Simulation summary

formula; symmetry; case; theory; remark; result
rhombohedral Ga4HgAs4Se; R3m; Si substitutional on Ga, site 3a at 0 0 0.4; DD-RSH-CAM; -; "(+1/0) level relative to the valence band maximum 1.15 eV; (+1/0) level's depth below the conduction band minimum 0.00 eV"
Ta3O6N; Cm; O vacancy, site 2a at 0.97 0 0.57; DFT-HSE06; "further charges may be stable; By its imaginary polar vibration the perfect crystal would distort at 0 K, and these numbers are for the undistorted form"; "(+2/+1) level relative to the valence band maximum 3.31 eV; (+2/+1) level's depth below the conduction band minimum 0.01 eV; (+1/0) level relative to the valence band maximum 3.33 eV; (+1/0) level's depth below the conduction band minimum 0.00 eV"